BaPb2N2 (space group P-3m1, no. 164) by DFT-r2SCAN => conventional cell volume (Z = 1) 112.9 Å³
MnP-type palladium monosilicide by PET-OMAD-S (machine-learned potential) => conventional cell volume (8 atoms) 116.2 Å³
Mn3O4 (space group I41/amd) by DFT-HSE06 => conventional cell volume (Z = 4) 314.4 Å³
calcium squarate (CaC4O4) (space group I41/amd, no. 141) by DFT-PBEsol => conventional cell volume 486.3 Å³, number of atoms in the cell 36